HSE06+D3 gives HfLi2Br6 (#162) an average volume per atom of 27.6 Å³/atom. r²SCAN + spin-orbit coupling gives AlRhCoZr (#216) a Co orbital moment for magnetization along the c axis of 0.042 Bohr magnetons, a Co orbital moment for magnetization along the a axis of 0.042 Bohr magnetons and a Rh orbital moment for magnetization along the a axis of 0.004 Bohr magnetons. DFT-HSE06 gives Bi2Mg2SrO8 (#148) a calculated minimum direct band gap of 2.534 eV. DFT-r2SCAN gives SrBa2Na4As4 (#71) a r2SCAN band gap without spin-orbit coupling of 0.41 eV. DFT-r2SCAN predicts that Co3CeB2 (#191) (remark: metallic, and in good metals electrons carry most of the heat) has a Pugh ratio (K/G) of 1.62, a speed of longitudinal sound waves of 6.58 km/s, a transverse sound velocity of 3.83 km/s, a mean acoustic wave velocity of 4.25 km/s, a θD of 569 K and a κ_min of 1.6 W/m-K. Experiment gives it a Debye temperature of 278 K (calorimetric, specific heat). DFT-r2SCAN predicts that Co15V2Y2 (#166) has a C11 of 266 GPa, a C12 of 119 GPa, a C13 of 104 GPa, a C33 of 286 GPa, a C44 of 60.6 GPa and a C14 of -0.9 GPa. DFT-PBEsol predicts that Cd6HgSeTe6 (#160) has a formation energy of -0.36 eV per atom. DFT-r2SCAN predicts that Ni14SiP (#123) has a Ni-3d N(EF) per eV per Ni atom of 1.34, a Si-3p N(EF) per eV per Si atom of 0.21 and a P-3p N(EF) per eV per P atom of 0.27. DFT-r2SCAN gives cubic potassium antimony hexafluoride an energy above the convex hull of 0.0 meV/atom, a cohesive energy (E_coh) of 3.86 eV per atom, a calculated density of 3.49 g cm⁻³ and a formation energy E_f calculated with spin–orbit coupling (SOC) of -2.770 eV per atom. In experiments on it, the density is 3.457 g/cm³ (cubic). DFT-HSE06 gives a Zr-for-La substitution in LaCN2Cl (#11) a (0/+) defect level above the top of the valence band of 3.25 eV, a donor ionization energy (0/+) of 1.41 eV, an acceptor ionization energy (−/0) of 3.62 eV, a (−/0) defect level below the bottom of the conduction band of 1.04 eV, a (3−/−) defect level above the top of the valence band of 3.96 eV and a (3−/−) defect level below the bottom of the conduction band of 0.70 eV. PBEsol+DMFT at 600 K with a fixed double counting predicts that Ru3Fe (#194) (double counting: fixed, bands: pbesol, kelvin: 600) has a share of the density of states projected onto magnetic ions at the poorer gap edge in dynamical mean-field theory (0 if there is no gap or a wide band sets it) of 0.00 %. DFT-r2SCAN gives Ir4Nb3Ti (#123) an Im ε_inter at ħω = 0.5 eV of 84, an Im ε_inter at ħω = 0.75 eV of 48, an Im ε_inter at ħω = 1 eV of 24, an Im ε_inter at ħω = 1.25 eV of 14, an Im ε_inter at ħω = 1.5 eV of 15 and an Im ε_inter at ħω = 2 eV of 29. DFT-r2SCAN gives OsTaLiGe (#216) a CBM effective mass of 0.37 m₀. DFT-r2SCAN predicts that ZrCuSiAs-type ZnLaAsO (#129) has an O-site Vzz of 0.51 ×10²¹ V/m², an O quadrupolar asymmetry parameter ηQ of 0.00, a modulus of the oxygen nuclear quadrupole coupling e²Qq/h of 0.318 MHz and a maximum oxygen nuclear quadrupole resonance (NQR) frequency of 0.096 MHz. DFT-r2SCAN predicts that ZnCuBi2Ba2F14 (#15) has a magnetisation μ0M of 0.038 T. DFT-HSE06 predicts that double perovskite TaLa2LiO6 has an average volume per atom of 13.0 Å³/atom. r²SCAN + spin-orbit coupling gives holes in MgZnO2 (P3m1) a peak thermoelectric power factor per relaxation time at 300 K of 18 ×10¹⁰ W/(m K² s), a peak thermoelectric power factor per relaxation time at 600 K of 46 ×10¹⁰ W/(m K² s) and a peak thermoelectric power factor per relaxation time at 900 K of 67 ×10¹⁰ W/(m K² s). DFT-r2SCAN gives GaHg2AgS4 (#121) a calculated density of 6.19 g cm⁻³, an energy relative to the most stable decomposition products of 19 meV/atom and a cohesive energy (E_coh) of 2.71 eV per atom. DFT-r2SCAN gives PdFeLa2N (#123) a C11 of 160 GPa, a C12 of 62.8 GPa, a C13 of 44.3 GPa, a C33 of 230 GPa, a C44 of 25.9 GPa and a C66 of 34.7 GPa. DFT-r2SCAN predicts that Ti6O11(OH)2 (protonated hexatitanate) (#12) has a C11 of 105 GPa, a C12 of 47.2 GPa, a C13 of 65.7 GPa, a C22 of 245 GPa, a C23 of 85.6 GPa and a C33 of 248 GPa. DFT-r2SCAN predicts that Pd2MnAs (#225) has a mean Mn Bader volume of 11.0 Å3, a mean Pd Bader volume of 16.7 Å3 and a mean As Bader volume of 16.7 Å3. DFT-r2SCAN gives NiCo8Hf3 (#160) a d(log moment)/d(log volume) of 1.13 and a bulk modulus under hydrostatic loading of 180 GPa. r²SCAN+rVV10 predicts that a Ca2ZnN2(110) [I4/mmm]/lanthanum oxyorthosilicate (010) [P2_1/c] stack has a W_sep of 0.98 J m-2, a shortest distance across the interface of 2.27 angstrom and an interface dipole potential step ΔV of -0.17 eV. r²SCAN+rVV10 gives the (041) surface of Ta2NiS5 (Cmcm) (ending in S (out of 3 S) over S (out of TaS), half a plane of Ta, Ni, S, Ta (out of TaS), 3 S, 2 S (out of 3 S) and TaS) a γ_surf of 0.28 J m-2. r²SCAN+rVV10 gives Ba3P3I2 (#62) an unscreened Drude ħω_p of 1.23 eV, an unscreened plasma energy (minimum over polarisation directions) of 0.11 eV, an energy of the lowest-lying plasmon of 0.81 eV, an onset of interband transitions of 0.99 eV, a width of the transparency window above the plasmon of 0.18 eV and an absorptance averaged over the solar spectrum in the opaque limit of 79 %. a learned potential, harmonic, on a structure that the potential relaxed and DFT didn't gives W2Ta3B5 (#15) a lowest zone-center optical phonon frequency (MLIP, imaginary shown as negative) of 137 1/cm, a maximum phonon frequency at Γ from a machine-learned interatomic potential (no NAC) of 683 1/cm, a lowest phonon frequency at cell-doubling wavevectors from a machine-learning potential (negative if imaginary) of 82 1/cm, an imaginary soft-mode frequency from an ML potential (most negative value, 0 if none) of 0 1/cm, a phonon ω_max (MLIP) of 689 1/cm and a mean phonon frequency ⟨ω⟩ (MLIP) of 370 1/cm. DFT-HSE06 predicts that CuAu-type In0.5Ga0.5As (+2% uniaxial strain parallel to [001]) has a calculated minimum direct band gap of 0.570 eV, an elastic strain energy of 2.197 meV/atom and a stress along the uniaxial loading direction (positive for tension) of 1.424 GPa. In the lab, unstrained In0.5Ga0.5As (alloy, F-43m) shows a band gap of 0.75 eV. r²SCAN+rVV10 predicts that a (101)-oriented surface of SnIn2CdAs4 (#121) (terminated by a half-occupied layer of Cd over As) has an out-of-plane displacement of outer cadmium atoms (positive away from the slab centre) of -0.95 angstrom. DFT-r2SCAN gives BaPtIn2 (Cmcm) a Ba-5d N(EF) per eV per Ba atom of 0.36, a Pt-5d N(EF) per eV per Pt atom of 0.19, an In-5s N(EF) per eV per In atom of 0.052 and an In-5p N(EF) per eV per In atom of 0.42. r²SCAN + spin-orbit coupling gives electron carriers in AgDyTe2 (#113) (remark: The undoped crystal's own electrons and holes change the coefficient by 10 μV/K or more up to 10¹⁸ per cm³ at 900 K, and the second set's often at heavier doping and lower temperature too. Those values hang on the gap, and on giving electrons and holes the same relaxation time. r2SCAN usually makes a gap too narrow. In the DFT code and without spin-orbit coupling, HSE06 gives these bands a gap of 1.42 eV) a maximum power factor per unit relaxation time (PF/τ) for Seebeck magnitudes ≥ 100 μV/K at 300 K of 8.5 ×10¹⁰ W/(m K² s) and a maximum power factor per unit relaxation time (PF/τ) for Seebeck magnitudes ≥ 100 μV/K at 600 K of 34 ×10¹⁰ W/(m K² s). DFT-r2SCAN gives RhTi3Ge2 (#71) a formation energy of -0.75 eV per atom. r²SCAN+rVV10 predicts that PdTeS (#156) has a Pd-4d N(EF) per eV per Pd atom of 0.27, a Te-5s N(EF) per eV per Te atom of 0.026, a Te-5p N(EF) per eV per Te atom of 0.49 and a S-3p N(EF) per eV per S atom of 0.28.